Simulation summary

At the r2SCAN level, Ca7N2Si3 (P2/m) shows an unscreened free-carrier plasma energy ħω_p of 2.07 eV, a smallest principal value of unscreened ħω_p of 0.74 eV, a lowest plasmon frequency of 7.71 eV, a solar absorptance at zero transmittance of 67 %, a visible light transmittance of a 10 nm film of 44 % and a width of the hyperbolic frequency range of 0.24 eV.
At the r2SCAN level, CaAgGa4 (Cmcm) shows an unscreened free-carrier plasma energy ħω_p of 4.67 eV, a smallest principal value of unscreened ħω_p of 3.95 eV, a lowest plasmon frequency of 12.91 eV, a −Re(ε)/Im(ε) at a wavelength of 633 nm of 0.64, a solar absorptance at zero transmittance of 26 % and a visible light transmittance of a 10 nm film of 15 %.
According to r2SCAN, CaInLaMg (F-43m) has an unscreened free-carrier plasma energy ħω_p of 2.92 eV, a lowest plasmon frequency of 10.12 eV, a −Re(ε)/Im(ε) at a wavelength of 633 nm of 0.11, a solar absorptance at zero transmittance of 41 %, a visible light transmittance of a 10 nm film of 20 % and an average imaginary part of the interband relative permittivity (800–2500 nm) of 29.
According to r2SCAN, La3Mg4Ni4 (Immm) has an unscreened free-carrier plasma energy ħω_p of 3.04 eV, a smallest principal value of unscreened ħω_p of 2.69 eV, a lowest plasmon frequency of 11.64 eV, a −Re(ε)/Im(ε) at a wavelength of 633 nm of 0.37, a solar absorptance at zero transmittance of 35 % and a visible light transmittance of a 10 nm film of 25 %.
At the r2SCAN level, HfNTa (C2/m) shows an unscreened free-carrier plasma energy ħω_p of 3.50 eV, a smallest principal value of unscreened ħω_p of 2.92 eV, a lowest plasmon frequency of 20.17 eV, a solar absorptance at zero transmittance of 45 %, a visible light transmittance of a 10 nm film of 25 % and a width of the hyperbolic frequency range of 0.00 eV.
At the r2SCAN level, BPd3Zn (Cc) shows an unscreened free-carrier plasma energy ħω_p of 4.24 eV, a smallest principal value of unscreened ħω_p of 3.74 eV, a −Re(ε)/Im(ε) at a wavelength of 633 nm of 0.05, a solar absorptance at zero transmittance of 43 %, a visible light transmittance of a 10 nm film of 30 % and a width of the hyperbolic frequency range of 0.00 eV.
According to r2SCAN, C2Sn2TaTi3 (P3m1) has an unscreened free-carrier plasma energy ħω_p of 4.53 eV, a smallest principal value of unscreened ħω_p of 2.83 eV, a lowest plasmon frequency of 16.63 eV, a solar absorptance at zero transmittance of 46 %, a visible light transmittance of a 10 nm film of 28 % and a width of the hyperbolic frequency range of 0.00 eV.
According to r2SCAN, Ge2NiRh4 (R-3m) has an unscreened free-carrier plasma energy ħω_p of 4.18 eV, a smallest principal value of unscreened ħω_p of 3.88 eV, a lowest plasmon frequency of 20.46 eV, a −Re(ε)/Im(ε) at a wavelength of 633 nm of 0.09, a solar absorptance at zero transmittance of 40 % and a visible light transmittance of a 10 nm film of 22 %.
At the r2SCAN level, AgAu5Ba6 (Immm) shows an unscreened free-carrier plasma energy ħω_p of 4.83 eV, a smallest principal value of unscreened ħω_p of 4.77 eV, a lowest plasmon frequency of 2.97 eV, a width of the transparent window on the high-energy side of the plasmon of 0.00 eV, a −Re(ε)/Im(ε) at a wavelength of 633 nm of 0.13 and a solar absorptance at zero transmittance of 47 %.
At the r2SCAN level, AlPd6Sn2 (P-62m) shows an unscreened free-carrier plasma energy ħω_p of 5.44 eV, a smallest principal value of unscreened ħω_p of 5.36 eV, a lowest plasmon frequency of 17.53 eV, a solar absorptance at zero transmittance of 41 %, a visible light transmittance of a 10 nm film of 21 % and a width of the hyperbolic frequency range of 0.00 eV.
At the r2SCAN level, Nb5Ta7 (Cmmm) shows an unscreened free-carrier plasma energy ħω_p of 7.57 eV, a smallest principal value of unscreened ħω_p of 6.74 eV, a lowest plasmon frequency of 13.76 eV, a −Re(ε)/Im(ε) at a wavelength of 633 nm of 0.31, a solar absorptance at zero transmittance of 31 % and a visible light transmittance of a 10 nm film of 35 %.
According to r2SCAN, CuGeRhRu (F-43m) has an unscreened free-carrier plasma energy ħω_p of 5.63 eV, a lowest plasmon frequency of 20.26 eV, a solar absorptance at zero transmittance of 40 %, a visible light transmittance of a 10 nm film of 28 % and an average imaginary part of the interband relative permittivity (800–2500 nm) of 29.
At the r2SCAN level, FePd6Zr (P4/mmm) shows an unscreened free-carrier plasma energy ħω_p of 3.62 eV, a smallest principal value of unscreened ħω_p of 2.84 eV, a lowest plasmon frequency of 9.06 eV, a solar absorptance at zero transmittance of 41 %, a visible light transmittance of a 10 nm film of 11 % and a width of the hyperbolic frequency range of 0.00 eV.
According to r2SCAN, Ca3Rh2Ge4 (C2/m) has an unscreened free-carrier plasma energy ħω_p of 3.12 eV, a smallest principal value of unscreened ħω_p of 2.32 eV, a lowest plasmon frequency of 15.01 eV, a solar absorptance at zero transmittance of 49 %, a visible light transmittance of a 10 nm film of 30 % and a width of the hyperbolic frequency range of 0.00 eV.
According to r2SCAN, MoZn4Zr (F-43m) has an unscreened free-carrier plasma energy ħω_p of 2.40 eV, a lowest plasmon frequency of 15.56 eV, a solar absorptance at zero transmittance of 45 %, a visible light transmittance of a 10 nm film of 20 % and an average imaginary part of the interband relative permittivity (800–2500 nm) of 38.
At the r2SCAN level, Y2Pt9Zn (P4/mmm) shows an unscreened free-carrier plasma energy ħω_p of 4.16 eV, a smallest principal value of unscreened ħω_p of 3.21 eV, a solar absorptance at zero transmittance of 40 %, a visible light transmittance of a 10 nm film of 13 %, a width of the hyperbolic frequency range of 0.00 eV and an average imaginary part of the interband relative permittivity (800–2500 nm) of 36.